According to DFT-r2SCAN, AuAsO4 [C2/c] has a unit cell volume (24 atoms) of 368.4 Å³.

At the DFT-r2SCAN level, AgInF<sub>4</sub> [C2/c, No. 15] shows a unit cell volume (24 atoms) of 346.3 Å³.

At the PET-OMat-S (machine-learned potential) level, In4Sb3Bi [Cm] shows a cell volume V of 1198 Å³ and a number of atoms in the cell of 32.

According to PET-MAD-S 1.6 (machine-learned potential), Sr<sub>4</sub>Zn<sub>3</sub>Si [Pmm2, No. 25] has a unit cell volume of 244.4 Å³, a number of formula units Z of 1 and a volume per atom of 30.54 Å³.